With r²SCAN, we obtain for CaCuGa (Imm2) a bare plasma frequency ω_pl of 4.11 eV, an RMS Fermi velocity of 5.60 ×10⁵ m/s, an electrical resistivity times electron MFP of 18.4 ×10⁻¹⁶ Ω m², a minimum plasma frequency of 3.05 eV, a plasma frequency along the direction where it is highest of 5.00 eV and a ρλ along the most favorable axis of 14.2 ×10⁻¹⁶ Ω m².
Calculations on B5Be6CsNa2O15 (C2) with r²SCAN yield a root-mean-square displacement of Cs along one axis at 0 K of 0.054 Å, a root-mean-square displacement of Na along one axis at 0 K of 0.068 Å, a root-mean-square displacement of Be along one axis at 0 K of 0.058 Å, a root-mean-square displacement of B along one axis at 0 K of 0.053 Å and a root-mean-square displacement of O along one axis at 0 K of 0.060 Å.